First-principles data

formula & space group & case & method & result \\
\hline
Na3Mg3Zr7NbN14 & R3 & - & GGA-PBEsol & theoretical band gap 0.98 eV \\
Cu(111) (Fm-3m) with a MoTe2(001) (P2_1/m) overlayer, coincidence cell 3 & - & - & r2SCAN+rVV10 & interfacial work of separation 1.14 J m⁻²; shortest interatomic distance across the interface 2.59 Å; ΔΦ (MoTe2 relative to Cu) -0.319 eV \\
Sn3SbAs2 & Fmm2 & - & r2SCAN+rVV10 & Sn 5s PDOS per atom integrated over occupied states 1.6; Sn 5s-band center vs. E_F (occupied states) -6.95 eV; Sn 5p PDOS per atom integrated over occupied states 2.2; Sb 5s PDOS per atom integrated over occupied states 1.6; Sb 5s-band center vs. E_F (occupied states) -9.43 eV; Sb 5p PDOS per atom integrated over occupied states 3.3 \\
YScGa & P-62m & - & r²SCAN & Bader partial charge averaged over Y sites 1.42 e; Bader partial charge averaged over Sc sites 1.20 e; Bader partial charge averaged over Ga sites -2.62 e \\
CsZn2ScBr8 & R-3 & - & r2SCAN+rVV10 & Cs 5p PDOS per atom integrated over occupied states 6.0; barycentre of the filled part of the Cs 5p band referenced to the valence band edge E_v -6.72 eV; Zn 3d PDOS per atom integrated over occupied states 10; barycentre of the filled part of the Zn 3d band referenced to the valence band edge E_v -5.88 eV; Sc 3d PDOS per atom integrated over occupied states 1.5; Br 4p PDOS per atom integrated over occupied states 5.5 \\
CuCrSnSe4 & Imma & - & r²SCAN & ratio of bulk to shear moduli (K/G) 2.05; P-wave velocity V_P 4.49 km s⁻¹; shear wave velocity 2.44 km s⁻¹; Debye-averaged speed of sound 2.72 km s⁻¹; θ_D 289 K; κ_min 0.66 W/m·K \\
SrCaZnSbAs & Cmc2_1 & - & r2SCAN+rVV10 shifted to the HSE06 gap & zero-frequency electronic refractive index 3.10; optical permittivity ε_opt 9.58; real part of the complex refractive index at 589 nm 3.70; long-wavelength birefringence 0.088; optical birefringence at 589 nm 0.289; direct absorption onset at α = 1 μm⁻¹ 1.50 eV \\
Pt3Ag & C2/m & O_{i}^{0}, 36-atom host supercell & r²SCAN & maximum atomic displacement in the host lattice 0.444 Å \\